Compound & Symmetry & System & Functional & Remark & Work function [eV] \\
\hline
LaCoGe3 & I4mm & (110) surface, no spin & DFT-r2SCAN & - & 3.9 \\
Sc3Te2Se & I4/mmm, No. 139 & (001)-oriented surface & r2SCAN+rVV10 & - & 3.5 \\
L12 GaNi3 & - & (110)-oriented surface, terminated by a half layer of NiGa, with 2 Ni beneath & DFT-r2SCAN & - & 4.6 \\
Y4ZrN5 & I4/m & (110) surface, ending in Y over N & DFT-r2SCAN & - & 1.7 \\
Pd3Sr2Ge & R-3m, No. 166 & (10-11)-oriented surface, terminated by a half layer of Pd, with Sr beneath & DFT-r2SCAN & - & 2.5 \\
Zr6CuAs2 & P-62m & (0001) surface, ending in Zr3As2 over Zr3Cu & DFT-r2SCAN & - & 3.4 \\
Mo2VTi2 & R-3m, No. 166 & (0001)-oriented surface, d_slab = 13.5 Å & GAM & - & 3.3 \\
RuHf2 & P4/mmm, No. 123 & (110)-oriented surface, d_slab = 9.1 Å & r2SCAN+rVV10 & - & 4.3 \\
Cu4Sc3Si4 & Immm, No. 71 & (011)-oriented surface & DFT-r2SCAN & - & 4.1 \\
NbZrC2 & R-3m, No. 166 & (10-11)-oriented surface, terminated by a half layer of Zr, with C beneath & DFT-r2SCAN & - & 2.3 \\
Al3MoTi2 & - & film with its surfaces parallel to the (100) planes, with a thickness of about 8 Å, orientation given in the ordered crystal's own axes & vdW-DF-cx & - & 4.3 \\
RuIr3Co & - & (001) film, about 10 Å thick (on the ordered crystal's own axes), with Rh for the outermost Ir & DFT-PBEsol & - & 5.1 \\
BaPb3-type yttrium trialuminide & - & (0001)-oriented surface, Y-terminated, with 3 Al beneath & DFT-r2SCAN & - & 4.0 \\
SrPdIn2 & Cmcm & (001) surface, ending in SrPd over In & DFT-r2SCAN & - & 2.7 \\
Cr2Y2C3 & C2/m, No. 12 & (001)-oriented surface, Y-terminated, with C beneath & DFT-r2SCAN & - & 2.7 \\
RuY2 & Pnma, No. 62 & (001)-oriented surface & DFT-r2SCAN & - & 3.0 \\
hexagonal tantalum heminitride & P-31m, No. 162 & (11-20)-oriented surface, d_slab = 5.3 Å & DFT-r2SCAN & - & 3.9 \\
Sc3Ru3Ge2B & P-62m & (11-20) surface, ending in Sc over 2 Ru & DFT-r2SCAN & - & 3.6 \\
InIrHo & P-62m, No. 189 & (0001)-oriented surface, Ho3Ir-terminated, with Ir2In3 beneath & DFT-r2SCAN & - & 3.3 \\
Ti3In2 & - & (10-11) film, about 8 Å thick ({411} on the underlying cubic axes), with Tl for the outermost In & MGGAC & doubtful & 4.2 \\
GaZr5 & Cmmm, No. 65 & (010)-oriented surface, terminated by 2 Zr, with ZrGa beneath & DFT-r2SCAN & - & 4.0 \\
HfTi3Pd2 & P4mm & (110) surface, 8.8 Å film & DFT-PBEsol & - & 4.0 \\
ScHf3S6 & C2/m & (131) surface, ending in ScHf3S6 over ScHf3S6 & DFT-r2SCAN & - & 3.7 \\
MoTaN & Cm, No. 8 & (010)-oriented surface, d_slab = 5.9 Å & MVS & doubtful: the cells may differ in a second way, such as a distortion that only some of them made, so their differences needn't come from the stated change & 3.0 \\